According to r2SCAN+rVV10, Pm-3m ZrRu(100)/Fm-3m MgO(100) has a shortest distance across the interface of 2.36 angstrom and an interface dipole Δ of 1.43 eV. According to r2SCAN+rVV10, monoclinic PbCsAsS<sub>4</sub> (P2<sub>1</sub>) has a distance to the convex hull of 0.0 meV/atom, an E<sub>coh</sub> per atom of 3.44 eV/atom, a mass per unit volume of 4.46 g/cm³ and a spin-orbit-corrected formation energy per atom of -0.657 eV/atom. At the r2SCAN level, tetragonal PdHfGe<sub>2</sub> (P4/mmm) shows an enthalpy of formation of -0.42 eV/atom. According to r2SCAN+U, FeP4O12 (C2/c) has a mass per unit volume of 2.75 g/cm³. At the r2SCAN level, rhombohedral Mo<sub>3</sub>W (R-3m) shows a root-mean-square displacement of W along one axis at 0 K of 0.026 angstrom and a root-mean-square displacement of Mo along one axis at 0 K of 0.031 angstrom. At the r2SCAN level, rhombohedral SrZnSe<sub>2</sub>O<sub>8</sub> (R-3) shows a magnitude of C<sub>Q</sub>(Zn) of 2.84 MHz, a highest Zn NQR frequency of 0.852 MHz, a selenium electric field gradient (V<sub>zz</sub>) of -1.09 ×10²¹ V/m² and a η<sub>Q</sub>(Se) of 0.00. At the r2SCAN+rVV10 level, Im-3m Nb(100)/Pcca BiGaO<sub>3</sub>(001) (remark: this method failed a lab check: work of separation) shows a W<sub>sep</sub> of 2.20 J m-2. According to r2SCAN, orthorhombic Pd<sub>3</sub>CoY<sub>4</sub> (Pmm2) has a Bader volume averaged over Y sites of 16.5 Å³, a Bader volume averaged over Pd sites of 28.0 Å³ and a Bader volume averaged over Co sites of 25.0 Å³. At the r2SCAN level, triclinic Ni<sub>2</sub>Ge (P-1) shows an optical absorption per unit volume of a small spherical particle in water between 400 and 700 nm of 18 μm²/μm³ and an optical absorption per unit volume of a small spherical particle in water between 700 and 1350 nm of 5.0 μm²/μm³. At the PBEsol level, hexagonal Nb<sub>3</sub>V<sub>2</sub>N<sub>5</sub> (P-6m2) (remark: without LO-TO splitting) shows an ω<sub>max</sub>(Γ) of 643 cm^-1. According to r2SCAN with HSE06 band edges, a Cd<sub>i</sub> center in orthorhombic Be<sub>2</sub>CdSe<sub>3</sub> (Fdd2) has a (2+/+) defect level above the top of the valence band of 1.73 eV, a (2+/+) defect level below the bottom of the conduction band of 1.61 eV, a (+/0) defect level above the top of the valence band of 2.14 eV, a (+/0) defect level below the bottom of the conduction band of 1.20 eV, a (0/-) defect level above the top of the valence band of 2.95 eV and a (0/-) defect level below the bottom of the conduction band of 0.39 eV. According to r2SCAN with spin–orbit coupling, SrMnC (P4/nmm) has an orbital magnetic moment of manganese with spins along c of 0.019 μ_B.